First-principles data

Compound	Symmetry	System	Functional	Result
ReSi	P213	-	r2SCAN meta-GGA	density of states at the Fermi level with spin-orbit coupling 0.69 per eV per atom
Ba2GaAsO	P21/m	-	r²SCAN+rVV10	electron effective mass mn* (density of states) 0.28 mₑ; effective density of states for electrons at room temperature 3.7e+18 per cm³; energy separation between the two lowest conduction bands 0.71 eV; effective hole mass 0.55 mₑ; density-of-states mass md* for holes 1.4 mₑ; NV (300 K) 4e+19 per cm³
Y2RuAuAl4	Amm2	-	r2SCAN meta-GGA	ε1 at 633 nm -0.85; imaginary part of the relative permittivity at 633 nm 20
PbCdF6	R-3	-	r2SCAN meta-GGA	density ρ 5.77 g cm⁻³; energy relative to competing phases -21 meV/atom; cohesive energy of the solid 3.39 eV atom⁻¹
Hg2CdS3	Cc	-	HSE06 with spin–orbit coupling	intrinsic conductivity normalised by the scattering time τ along the axis of highest σ at 600 K 0.00061 ×10¹⁸ per Ω m s; intrinsic conductivity normalised by the scattering time τ along the axis of highest σ at 900 K 0.023 ×10¹⁸ per Ω m s; second-largest eigenvalue of the σ/τ tensor at zero doping and 600 K 0.00060 ×10¹⁸ per Ω m s; second-largest eigenvalue of the σ/τ tensor at zero doping and 900 K 0.022 ×10¹⁸ per Ω m s; relaxation-time-normalized conductivity at 600 K (undoped, third-highest principal value) 0.00060 ×10¹⁸ per Ω m s; relaxation-time-normalized conductivity at 900 K (undoped, third-highest principal value) 0.022 ×10¹⁸ per Ω m s
cerium oxychloride	P4/nmm	-	r²SCAN+U	average self-force constant of Ce 184 N/m; average self-force constant of O 144 N/m; average self-force constant of Cl 55 N/m
MgZrIrIn	F-43m	-	r2SCAN meta-GGA	Fröhlich α (electrons) 0.651; e⁻ polaron binding energy 15 meV; e⁻ polaron eff. mass 1.2 mₑ; hole Fröhlich coupling constant 0.502; hole polaron stabilization energy 12 meV; hole effective mass including the polaron correction 0.75 mₑ
La4FeOS6	Cm	at T = 300 K	r2SCAN meta-GGA	single-grain lattice thermal conductivity κl (a axis, 100 nm grain) 0.62 W m-1 K-1; lattice thermal conductivity κL of an individual 100 nm crystallite along the b axis 0.62 W m-1 K-1; lattice contribution to the thermal conductivity along c within one grain of size 100 nm 0.73 W m-1 K-1
YCu2ScTe4	P2/m	n-type conduction	HSE06 with spin–orbit coupling	S (600 K, doping 1e+18 cm⁻³) -436 μV K⁻¹; S (600 K, doping 1e+19 cm⁻³) -279 μV K⁻¹; S (600 K, doping 1e+20 cm⁻³) -127 μV K⁻¹; S (600 K, doping 1e+21 cm⁻³) -103 μV K⁻¹
La6Ni2Ru	P2_1/c	-	r2SCAN meta-GGA	ωp 1.81 eV; r.m.s. Fermi speed 1.96 ×10⁵ m/s; product of electrical resistivity ρ and carrier mean free path λ 32.1 ×10⁻¹⁶ Ω m²; lowest plasma frequency ωp 1.77 eV; largest intraband plasma frequency 1.86 eV; electrical resistivity times electron mean free path (ρ·λ) for transport along the best axis 29.7 ×10⁻¹⁶ Ω m²
barium disulfide	I4/mcm	ε_biax = +1% in the (001) plane	HSE06 hybrid DFT	calculated smallest direct gap 2.717 eV
Ag2PoBr8	C2/m	-	r²SCAN+rVV10	average Bader volume of Ag 20.7 Å^3; average Bader volume of Po 20.7 Å^3; average Bader volume of Br 36.6 Å^3